- BaCu2S2 (I4_1/amd): r²SCAN shifted to the HSE06 gap long-wavelength refractive index 2.25, high-frequency relative permittivity 5.05, index of refraction at 589 nm 2.39, long-wavelength birefringence 0.009, birefringence at 589 nm 0.006, direct absorption onset at α = 1 μm⁻¹ 2.74 eV
- Rb2CaThO4 (P2/m): r²SCAN shifted to the HSE06 gap long-wavelength refractive index 1.81, high-frequency relative permittivity 3.26, index of refraction at 589 nm 1.83, long-wavelength birefringence 0.064, birefringence at 589 nm 0.069, Abbe number 42